Simulation summary

ZrCoAs (F-43m, no. 216) by r²SCAN -> 1D u_rms(Zr) at 298 K 0.059 angstrom, 1D u_rms(Co) at 298 K 0.064 angstrom, 1D u_rms(As) at 298 K 0.062 angstrom
HfZr2VN4 (C2), no spin by HSE06 -> DOS near E_F (about ±0.4 eV) 0.273 states/eV per atom, energy relative to the solution obtained from ferromagnetic initial spins 1142 meV per V atom
CuSiO3 (Pmma, no. 51), Cu 2p3/2 XPS peak by HSE06 -> E_B referred to the valence-band maximum (VBM) 929.43 eV
CuSbAsO6 (C2/c, no. 15) by r2SCAN+U -> E_above_hull 58 meV per atom, ρ 6.07 g/cm³, formation energy with SOC -1.309 eV/atom
CoSnF6 (R-3) by r2SCAN+U -> G-modulus 26.5 GPa, E-modulus 58.7 GPa, Poisson ratio 0.11, ρ 4.51 g/cm³, bulk modulus under hydrostatic loading 20.7 GPa, elastic anisotropy index Aᵁ 3.8
La2Ni2Te (P-6m2, no. 187) by r2SCAN+rVV10 -> principal EFG component V_zz at the La site -8.68 ×10²¹ V/m², lanthanum electric field gradient (EFG) asymmetry parameter 0.00, size of the La NMR quadrupolar coupling C_Q 43.2 MHz, highest pure quadrupole resonance frequency of lanthanum 9.27 MHz, principal EFG component V_zz at the Te site 6.41 ×10²¹ V/m², tellurium electric field gradient (EFG) asymmetry parameter 0.00
InGaZnO glass (atomic ratio In:Ga:Zn:O = 14.3:14.3:14.3:57.1), zinc on the gallium site by HSE06 (remark: this method failed its lab check; a learned potential made the glass) -> std. dev. of the 0/-1 charge transition level (above VBM, over sites) 0.14 eV
rhombohedral perovskite-structured LaAlO3(10−14)/Nb(110) interface by r2SCAN+rVV10 (remark: this method failed a lab check: a work of adhesion's change between two substrates) -> ideal work of separation 1.98 J m⁻², work of adhesion (limited to the metal's work of cohesion) 1.98 J m⁻², wetting angle θ 102 degrees
scheelite-type LuVO4 by HSE06+BSE (remark: doubtful) -> exciton binding energy (lowest direct state) 1.055 eV, energy of the first bright exciton 3.656 eV, real part of the complex refractive index at 589 nm with excitonic effects 2.269
Ni2InAl (P4/mmm, no. 123) by r²SCAN -> Re ε_r at 633 nm wavelength 4.1, imaginary dielectric function ε_2(633 nm) 12
Ba3SrCa2Mo2O12 (P-4m2, no. 115) by r²SCAN -> distance between the nearest molybdenum and oxygen atoms 1.90 angstrom, distance between the nearest calcium and oxygen atoms 2.25 angstrom, distance between the nearest strontium and oxygen atoms 2.93 angstrom, distance between the nearest barium and oxygen atoms 2.94 angstrom
La3FeSb (Pm-3m, no. 221) by r2SCAN+rVV10 -> DOS at E_F 0.70 per eV per atom
Zr2AsSe6 (C2/m, no. 12) by r2SCAN+rVV10 -> mean net atomic charge of Zr from Bader analysis 2.01 e, mean net atomic charge of As from Bader analysis 0.67 e, mean net atomic charge of Se from Bader analysis -0.78 e
Pd2Pt2Zn (Immm, no. 71) by r²SCAN -> CIELAB lightness L* 85, CIELAB a* 1, CIELAB b* (+ yellow, − blue) 5, chroma C* 5
RaBi2F8 (C2/m, no. 12) by r2SCAN shifted to the HSE06 gap+SOC -> principal refractive index at 589 nm (39° from a) 1.80, real part of the refractive index for E ∥ b at 589 nm 1.81, index of refraction at 589 nm for light polarized 29° from the c-axis 1.82
Y5Ge3 (P63/mcm) by r²SCAN -> electron-phonon coupling strength 0.28, share of the total EPC constant due to the three lowest-frequency phonon branches 19 %, superconducting transition temperature 0.00 K, anisotropic superconducting transition temperature 0.00 K, phonon-enhanced Sommerfeld coefficient 12 mJ/(K² mol of formula units), DOS at E_F summed over both spin channels 0.51 per eV per atom
C14H22CoN4O12 (P-1, no. 2) by r2SCAN+rVV10 -> avg. spin mag. moment per Co (own + induced) 3 μ_B
Sr2HfO4 (Pbam, no. 55), -3% biaxial strain in the (001) plane by vdW-DF3-opt1 -> strain energy 21.73 meV per atom, average of the two in-plane principal stresses (tension taken as positive) -8.005 GPa
Ca6Ir2Au (Immm, no. 71) by r²SCAN -> mean net atomic charge of Ca from Bader analysis 1.18 e, mean net atomic charge of Ir from Bader analysis -2.51 e, mean net atomic charge of Au from Bader analysis -2.08 e
Ag2ZnSnS4 (I-4, no. 82), point defect Ag_Zn by HSE06 -> acceptor level (0/-1) above E_v 0.38 eV, acceptor level (0/-1) below E_c 1.25 eV
InNbF6 (Fm-3m) by HSE06 -> cell volume per atom 26.1 Å3/atom
TlDySe2 (R-3m, no. 166), point defect V_Dy, in the growth that favours it most by r2SCAN+rVV10 with HSE06 band edges -> formation energy (E_F = E_g/2) -1.34 eV
CaV2O6 (C2/m, no. 12), point defect N_O, site 4i at 0.25 0 0.4 by r2SCAN with HSE06 band edges (remark: further charges may be stable) -> triple donor level (+3/+2) above E_v 1.15 eV, triple donor level (+3/+2) below E_c 3.36 eV, transition level (+2/0) above E_v 1.32 eV, transition level (+2/0) below E_c 3.19 eV, acceptor level (0/-1) above E_v 2.28 eV, acceptor level (0/-1) below E_c 2.22 eV
Mn(BH4)2 (I41/acd, no. 142) by r²SCAN -> Néel temperature 99 K, mean-field ordering temperature 147 K, paramagnetic Curie temperature θ_p -158 K, spin-wave bandwidth 16 meV, maximum magnon velocity 7.4 km s⁻¹